Calculated properties

Calculations on orthorhombic Pt2Rb4AsP [Amm2, No. 38] with r²SCAN+rVV10 yield an energy above the ground-state hull of 15 meV per atom, an E_coh of 3.30 eV/atom, a density of states at the Fermi level of 0.19 per eV per atom, an unrenormalized Sommerfeld coefficient γ_0 of 3.68 mJ/(mol K²), a density of 6.07 g cm⁻³ and a formation enthalpy with spin-orbit coupling of -0.509 eV/atom.